r2SCAN+U and HSE06 predicts that Ba$_3$Fe$_2$TeO$_9$ (P6$_3$mc) has a high-frequency dielectric constant ε$_∞$ of 4.38, an ionic dielectric constant of 17.7, a refraction index of 2.09, an optical birefringence of 0.048, a below-gap reflectance of 0.125 and an electronic polarisability of 26.1 Å³ per formula unit.
DFT-r2SCAN gives SrZnSnF$_6$ (P312) (remark: has imaginary modes) a high-frequency dielectric constant ε$_∞$ of 2.68, a refraction index of 1.64, an optical birefringence of 0.013, a below-gap reflectance of 0.058, an electronic polarisability of 12.5 Å³ per formula unit and a largest ω$_{LO}$ among the polar modes of 417 cm-1.
DFT-HSE06 gives K$_3$SiF$_7$ (P4/mbm) a high-frequency dielectric constant ε$_∞$ of 1.90, a refraction index of 1.38, an optical birefringence of 0.007, a below-gap reflectance of 0.025 and an electronic polarisability of 8.83 Å³ per formula unit.
DFT-HSE06 predicts that KEuPS$_4$ (Pnma) has a high-frequency dielectric constant ε$_∞$ of 4.00, a refraction index of 2.00, an optical birefringence of 0.152, a below-gap reflectance of 0.111 and an electronic polarisability of 21.0 Å³ per formula unit.
DFT-r2SCAN predicts that Ca$_6$ZrO$_8$ (Fm-3m) has a high-frequency dielectric constant ε$_∞$ of 3.42, an ionic dielectric constant of 9.39, a refraction index of 1.85, an optical birefringence of 0.000, a below-gap reflectance of 0.089 and an electronic polarisability of 23.2 Å³ per formula unit.
r2SCAN+U+rVV10 and HSE06 gives C$_3$H$_3$MnNaO$_6$ (P2$_1$3) a high-frequency dielectric constant ε$_∞$ of 2.11, an ionic dielectric constant of 1.96, a refraction index of 1.45, an optical birefringence of 0.000, a below-gap reflectance of 0.034 and an electronic polarisability of 12.0 Å³ per formula unit.
DFT-HSE06 predicts that NiPNO5 (Pmn21) has a high-frequency dielectric constant ε$_∞$ of 2.77, a refraction index of 1.66, an optical birefringence of 0.118, a below-gap reflectance of 0.062 and an electronic polarisability of 9.79 Å³ per formula unit.
DFT-HSE06 gives Rb2ZrF6 (P-3m1) a high-frequency dielectric constant ε$_∞$ of 2.10, a refraction index of 1.45, an optical birefringence of 0.017, a below-gap reflectance of 0.034 and an electronic polarisability of 9.93 Å³ per formula unit.